Computed values

With DFT (r2SCAN), we obtain for RhTlF4 [C2/c] a thallium electric field gradient (V_zz) of -5.84 ×10²¹ V/m², an EFG asymmetry (Tl) of 0.68, a rhodium electric field gradient (V_zz) of -8.97 ×10²¹ V/m² and an EFG asymmetry (Rh) of 0.09.
Calculations on SnCu2Zr2SiAs2 [P-4m2] with DFT (r2SCAN) yield a zirconium electric field gradient (V_zz) of 0.86 ×10²¹ V/m², an EFG asymmetry (Zr) of 0.77, a modulus of the zirconium nuclear quadrupole coupling e²Qq/h of 3.64 MHz, a highest nuclear quadrupole resonance frequency of zirconium of 1.00 MHz, a tin electric field gradient (V_zz) of -19.6 ×10²¹ V/m² and an EFG asymmetry (Sn) of 0.00.